| crystal | space group | theory | remark | result |
|---|---|---|---|---|
| Ge₄Hf₃Sb₄Sc | Pmm2, no. 25 | PET-OMat-S (machine-learned potential) | - | cell volume 254.2 Å³; number of formula units Z 1 |
| 3R-silver indium oxide | - | SevenNet-0 (machine-learned potential) | - | unit cell volume (hexagonal axes, Z = 3) 185.1 Å³ |
| CuHgInTe3 | Cm | r2SCAN+rVV10 | - | cell volume V (12 atoms) 377.5 Å³ |
| lanthanum yttrium oxide | Imma, no. 74 | PET-OMat-S (machine-learned potential) | - | unit cell volume (20 atoms) 313.8 Å³ |
| silicon monotelluride | Cmc2₁, no. 36 | PET-OMat-S+D3(BJ) (machine-learned potential) | doubtful: it relaxed to a cell whose proportions differ from the given one's by over 8% | unit cell volume (Z = 4) 214.7 Å³ |
| Pb₃S₄Sn | P2₁/m, no. 11 | PET-MAD-S 1.6 (machine-learned potential) | - | conventional cell volume (16 atoms) 429.1 Å³; volume per atom 26.82 Å³ |
| trimanganese silicide | Pm-3n, no. 223 | PBEsol | - | volume of the unit cell (Z = 2) 85.78 Å³ |
| CoN₂W | P6₃/mmc, no. 194 | r²SCAN | - | cell volume 77.20 Å³; number of formula units Z 2; volume per atom 9.650 Å³ |